First-principles data

Y3SbAs2 (Immm) was studied in r2SCAN+rVV10, where its interband ε_2 at 3 eV equals 10 and its interband ε_2 at 5 eV equals 9.4.
Hole carriers in ZnBeSe2 (Pna21) was studied in r2SCAN+SOC, where its max. power factor/τ (T = 300 K) equals 5.5 ×10¹⁰ W/(m K² s), its max. power factor/τ (T = 600 K) equals 17 ×10¹⁰ W/(m K² s) and its max. power factor/τ (T = 900 K) equals 32 ×10¹⁰ W/(m K² s).
RbK2Au3As2 (R-3m) was studied in r2SCAN+rVV10, where its number of electrons in occupied 4s states per As atom equals 1.7, its occupied As 4s band centre relative to the VBM equals -10.27 eV, its number of electrons in occupied 4p states per As atom equals 4.2 and its occupied As 4p band centre relative to the VBM equals -2.09 eV.
Mobile electrons in W2SeS3 (P-6m2) was studied in HSE06+SOC, where its Seebeck coefficient S at T = 900 K and doping concentration 1e+18 cm⁻³ equals -678 μV/K, its Seebeck coefficient S at T = 900 K and doping concentration 1e+19 cm⁻³ equals -488 μV/K, its Seebeck coefficient S at T = 900 K and doping concentration 1e+20 cm⁻³ equals -294 μV/K and its Seebeck coefficient S at T = 900 K and doping concentration 1e+21 cm⁻³ equals -128 μV/K.